Calculated properties

DFT (r2SCAN) predicts that Ba3AgCdS3F3(001) (Pmm2) (remark: may be polar) has a surface energy σ of 1.73 J/m2.
optB88-vdW gives Zr substituting for Y in YGaF6 (Fm-3m) (1 in 8) a calculated largest Eg near the Fermi energy of 6.636 eV and a calculated energy separation between the highest filled and lowest empty states of 0.000 eV.
r2SCAN+rVV10 with HSE06 band edges gives F-43m BP(111)B on P63mc ZnO(0001)A a valence band offset Ev(BP) − Ev(ZnO) of 2.27 eV and a conduction band offset Ec(BP) − Ec(ZnO) of 1.70 eV.
DFT (r2SCAN) predicts that Ag5BiO4 (P21/c) has an Ag–O nearest-neighbor distance of 2.07 Å and a Bi–O nearest-neighbor distance of 2.16 Å.
DFT (r2SCAN) gives MgCdZn4O6 (Cmmm) a me* of 0.21 m0.
PET-OMAD-S (machine-learned potential) gives Y2CuGa3 (Cm) a lowest zone-centre optic mode frequency (negative when imaginary) of 60.05 1/cm.
r2SCAN+U+rVV10 predicts that RbKCoBr4 (P21/m) has an average QTAIM charge of Rb of 0.86 e, an average QTAIM charge of K of 0.85 e, an average QTAIM charge of Co of 1.06 e and an average QTAIM charge of Br of -0.69 e.
r2SCAN with HSE06's shift predicts that (SiO2)0.62(MgO)0.38 glass (remark: a learned potential made the glass) has a calculated optical gap E_opt from Tauc extrapolation of 6.208 eV and a refractive index n at λ = 633 nm of 1.540.
HSE06 + spin-orbit coupling gives conduction electrons in C12H22CaO14 (C2) a Seebeck coefficient S at room temperature and doping concentration 1e+18 cm⁻³ of -672 μV/K, a Seebeck coefficient S at room temperature and doping concentration 1e+19 cm⁻³ of -473 μV/K, a Seebeck coefficient S at room temperature and doping concentration 1e+20 cm⁻³ of -276 μV/K and a Seebeck coefficient S at room temperature and doping concentration 1e+21 cm⁻³ of -83 μV/K.
hybrid DFT (HSE06) predicts that C20H18N2O6 (P-1) has a calculated E_gap of 0.73 eV.
hybrid DFT (HSE06) predicts that AgHfPO5 (C2/c) has a calculated direct band gap of 4.688 eV.
DFT (r2SCAN) predicts that NbAs (P-6m2) has an elastic modulus c11 of 239 GPa, an elastic modulus c12 of 97.0 GPa, an elastic modulus c13 of 135 GPa, an elastic modulus c33 of 351 GPa and an elastic modulus c44 of 170 GPa.
r2SCAN+rVV10 gives Bi2Te3 (Pnma) an enthalpy of formation of -0.22 eV atom⁻¹. In experiments on Bi2Te3 (R-3m), the formation enthalpy is -77.4 kJ/mol (298 K).
DFT (r2SCAN) predicts that Ta4FeB (P4/mcc) has a density of states at the Fermi level of 0.49 per eV per atom.
DFT-PBEsol gives a W_Mo center in MoRu2Ni2 (I4mm) (1 in 5) a substitution energy of 0.09 eV.
DFT (r2SCAN) gives Re3FeB4 (P-6m2) a largest atom-resolved magnetic moment of 2.97 μ_B, a Js of 0.00 T, a magnitude of the spin polarization at the Fermi level of 0.00 % and an E(lowest non-FM order) − E(FM) of -136 meV per magnetic atom.
r2SCAN+rVV10 gives the In(101)/LaPO4(010) interface (remark: this method failed a lab check: a work of adhesion's change between two substrates) an ideal work of separation of 0.390 J/m2, an interfacial work of adhesion (bounded above by 2γ of the metal) of 0.389 J/m2 and a contact angle θ of 104 degrees.
r2SCAN+rVV10 gives RbAuBr3 (C2/m) a dE_g/dP of -291 meV/GPa, a calculated volumetric deformation potential of the energy gap of 5.28 eV, a calculated aV (lowest direct gap) of 5.20 eV and a modulus of hydrostatic compression of 18.1 GPa.
DFT (r2SCAN) gives Y2ScCu (Pnma) a density of states at the Fermi level of 0.44 per eV per atom.
DFT (r2SCAN) predicts that Mg3RhBi (Pmma) has a CIE L* of 77, a colour parameter a* of 3, a color parameter b* of -2 and a chroma C* of 4.
r2SCAN+rVV10 predicts that CsNaGe2Br6 (C2/c) has a calculated E_gap of 3.25 eV.
r2SCAN+rVV10 gives BiNiIn2S6 (P21/m) a bulk/shear modulus ratio of 2.16, a vl of 3.66 km/s, a shear-wave speed cs of 1.96 km/s, a vm of 2.19 km/s, a TD of 226 K and a minimum lattice contribution to the thermal conductivity of 0.51 W/(m K).
WC gives K2LiAlH6 (Fm-3m) a volume per atom of 11.5 Å³/atom.
HSE12s predicts that IrCo2PdGa4 (R-3m) (remark: doubtful) has a volume per atom of 13.8 Å³/atom.